DFT results

We ran r2SCAN+U on K4Np3MoO12 (C2/m) and found that its total magnetic moment is 5.0 μB per formula unit. We ran DFT (PBE) on orthorhombic SbTeTh (Immm) and found that its magnetic moment is 0.00 μB/formula unit. When Hg3CdTe4 (I-42m) is calculated with r2SCAN+rVV10, the net magnetic moment per f.u. is 0.00 μ_B. We ran r2SCAN meta-GGA on orthorhombic AlO4Sb (Cmm2) and found that its net moment is 0.00 μB/formula unit. We ran r2SCAN meta-GGA on tetragonal Ag2Cr5V3 (P4/nmm) (remark: the magnetic order is undecided) and found that its total spin moment is 0.64 μB/formula unit. When orthorhombic Co4Ir3Ni (C222) is calculated with HSE06 hybrid DFT (remark: doubtful: the cell isn't fully relaxed; another spin order may be lower), the magnetic moment per formula unit is 10.78 μB. We ran HSE06 hybrid DFT on tetragonal Co2CrMoTi4 (P4/mmm) (remark: another spin order may be lower) and found that its net magnetic moment is 4.21 μB per formula unit. We ran r2SCAN+rVV10 on Pb(OH)Cl (P63mc) and found that its net magnetic moment per f.u. is 0.00 μ_B. When LaPdCuGa2 (P4/nmm) is calculated with DFT (PBEsol), the total spin moment per formula unit is 0.00 μB. We ran r2SCAN meta-GGA on orthorhombic FePt2V (Pmmn) and found that its magnetic moment is 1.59 μB per formula unit. We ran r2SCAN meta-GGA on cubic CoH3Mg (Pm-3m) and found that its total spin moment is 0.00 μB per formula unit. We ran r2SCAN meta-GGA on orthorhombic B2Rh2Th (Fddd) and found that its total magnetic moment is 0.00 μB per formula unit.